First-principles data

Crystal	Symmetry	System	Functional	Remark	Result
Al3 Ca3 N5	P-1	-	r²SCAN	-	shear modulus 65 GPa; Young's modulus 165 GPa
B4 Gd1 Os1	Pbam	-	r²SCAN	-	resistivity times mean free path along worst axis 38.2 ×10⁻¹⁶ Ω m²
As1 Cu1 Ge1 Se1	R3m	-	r²SCAN	-	thermal expansion at 300 K (a) 8.7 ppm/K; thermal expansion at 300 K (b) 8.7 ppm/K; thermal expansion at 300 K (c) 9.9 ppm/K
Cu1 In1 Mg2 S4	I-42m	-	MACE-MPA-0 (machine-learned potential)	without LO-TO splitting	top optical phonon 331 cm-1
Sr6IrPt	Amm2	-	r²SCAN+rVV10	metallic, and in good metals electrons carry most of the heat	bulk over shear modulus 1.79; longitudinal sound speed 2.80 km/s; transverse sound speed 1.58 km/s; mean sound speed 1.76 km/s; Debye temperature 158 K; minimum lattice thermal conductivity 0.30 W/(m K)
Au1 O1 Rb4	Cmcm	-	r²SCAN+rVV10	-	states at the Fermi level 0.20 per eV per atom
O1 Sc6 (2-1-11) surface	P-31m	terminated by 3 Sc over O	r²SCAN	-	work function 3.26 eV
Ni6 Rh1 Zn1	Fmmm	-	r²SCAN	-	site moments (Rh) 0.62 μB; site moments (Zn) -0.04 μB
La2CoRhGe4	Amm2	-	r²SCAN	-	elastic constant (C44) 54.6 GPa; elastic constant (C55) 57.8 GPa; elastic constant (C66) 37.5 GPa
chalcopyrite CuAlS2	-	-	HSE06	-	energy of formation -0.99 eV/atom
W6MoCr	P4/mmm	-	r²SCAN	metallic, and in good metals electrons carry most of the heat	bulk over shear modulus 2.06; longitudinal sound speed 5.45 km/s; transverse sound speed 2.96 km/s; mean sound speed 3.30 km/s; Debye temperature 396 K; minimum lattice thermal conductivity 1.0 W/(m K)
ZrS	P4/nmm	-1.5% biaxial strain in the (110) plane	HSE06	-	density of states within about 0.2 eV of the Fermi level 0.464 states/eV per atom